DFT results

Q: What does r²SCAN give for CaNi2Ge2 (space group I4/mmm)?
A: The quadrupole coupling size (Ge) is 37.7 MHz and the highest NQR line (Ge) is 6.28 MHz.

Q: What does r²SCAN give for Ti7N8 (space group Fm-3m)?
A: The formation energy is -1.83 eV per atom.

Task: estimate the HSE06 result for La3BiTe2 (space group Cmmm).
Answer: theoretical band gap 0.00 eV

Q: What does r²SCAN give for La2IrZn5 (space group Cmcm)?
A: The mean Bader basin volume (La) is 21.9 Å³, the mean Bader basin volume (Ir) is 28.6 Å³ and the mean Bader basin volume (Zn) is 17.5 Å³.

Q: What does PBEsol give for Al2TeSe4 (space group I4/m)?
A: The mean electronic relative permittivity is 9.593 and the long-wavelength refractive index (mean over directions) is 3.097.

Task: estimate the r2SCAN+U result for Ba2CeFeO6 (space group Fm-3m).
Answer: electrons per atom (filled shells, Ba 5p) 5.9, band centre from the Fermi level (filled shells, Ba 5p) -11.41 eV, electrons per atom (filled shells, Ce 5d) 1.7, band centre from the Fermi level (filled shells, Ce 5d) -3.33 eV, electrons per atom (filled shells, Ce 4f) 0.9 and band centre from the Fermi level (filled shells, Ce 4f) -2.06 eV

Q: What does r²SCAN give for HfTi3C2 (space group P-3m1)?
A: The bulk modulus is 142 GPa.

Q: What does r²SCAN give for a dilute Hf solute in L12 TiPt3 (remark: it replaces Ti; with a chemical potential of -3.2 eV for the replaced atom)?
A: The heat of solution from its element is -4.00 eV.

Task: estimate the r2SCAN+rVV10 result for Ba3Zn2Sb2As2 (space group C2/m).
Answer: sunlight absorbed by an opaque piece 65 %, daylight through a 10 nm film 33 %, width of hyperbolic range 0.27 eV and mean interband ε2 from 800 to 2500 nm 1.8

Task: estimate the r²SCAN result for RbYS4 (space group P4/nbm) (at 600 K).
Answer: lattice thermal conductivity 1.5 W/(m K), isotopically pure lattice thermal conductivity 1.5 W/(m K), lattice thermal conductivity in 100 nm grains 1.3 W/(m K), lattice thermal diffusivity 0.90 mm²/s, isochoric heat capacity 1.66 MJ/(m³ K) and heat capacity weighted anharmonic linewidth percent of frequency 4.9

Q: What does r2SCAN+rVV10 and PBEsol+U give for NiPS4 (space group P-1)?
A: The static dielectric constant is 9.8.

Q: What does at 0 K, r2SCAN give for Nb2Te4O13 (space group Pc)?
A: The largest clamped Pockels coefficient r is 3.49 pm/V, the largest clamped n³r over the permittivity along the field is 1.67 pm/V and the clamped n³r in the best direction is 35.5 pm/V.